TlVI3 in P63/mmc by r2SCAN+rVV10 => transport spin polarization for the optimal current direction 0.0 %, largest altermagnetic splitting between spin-up and spin-down bands 0.00 eV, average altermagnetic (AM) splitting of opposite-spin bands 0.000 eV, altermagnetic (AM) stabilisation energy ΔE = min(E_non-AM) − min(EAM) -3.0 meV per magnetic atom
Y2Mo2O7 in I41/a by r2SCAN+U => transport spin polarization for the optimal current direction 0.0 %, largest altermagnetic splitting between spin-up and spin-down bands 0.00 eV, average altermagnetic (AM) splitting of opposite-spin bands 0.000 eV
orthorhombic yttrium manganate by r2SCAN+U => transport spin polarization for the optimal current direction 0.0 %, largest altermagnetic splitting between spin-up and spin-down bands 0.00 eV, average altermagnetic (AM) splitting of opposite-spin bands 0.000 eV, altermagnetic (AM) stabilisation energy ΔE = min(E_non-AM) − min(EAM) -4.8 meV per magnetic atom
TlMn2F5 in Cmmm by r2SCAN+U => transport spin polarization for the optimal current direction 0.0 %, largest altermagnetic splitting between spin-up and spin-down bands 0.00 eV, average altermagnetic (AM) splitting of opposite-spin bands 0.000 eV